formula & symmetry & theory & result \\
\hline
rhombohedral SnBi$_{2}$Se$_{4}$ & R-3m & AMSET without the carriers' screening of phonons (r²SCAN's bands fitted to HSE06's, with spin-orbit coupling) & hole mobility at 600 K (AMSET) 47 cm²/(V s); peak thermoelectric power factor (PF) for holes calculated with AMSET at 600 K 28.6 μW/(cm K²); AMSET-predicted Seebeck coefficient α at n$_{h}$ = 10¹⁹ cm⁻³ and T = 600 K 210 uV/K; p-type zT_max at 600 K for an assumed κ$_{lat}$ 0.92; μ$_{h}$ (AMSET, 600 K, second-best axis) 46 cm²/(V s); Fröhlich scattering rate for holes in the pristine material at 600 K 119.3 per ps \\
ZnGeAsP & I212121 & AMSET without the carriers' screening of phonons (r²SCAN's bands fitted to HSE06's, with spin-orbit coupling) & hole mobility at 600 K (AMSET) 151 cm²/(V s); AMSET-predicted Seebeck coefficient α at n$_{h}$ = 10¹⁹ cm⁻³ and T = 600 K 378 uV/K; μ$_{h}$ (AMSET, 600 K, second-best axis) 145 cm²/(V s); Fröhlich scattering rate for holes in the pristine material at 600 K 22.5 per ps; fraction of hole scattering due to polar phonons in the pure crystal at 600 K 85 %; p-type power factor anisotropy at 600 K (AMSET, best-axis peak over worst-axis value at the same doping) 1.0 \\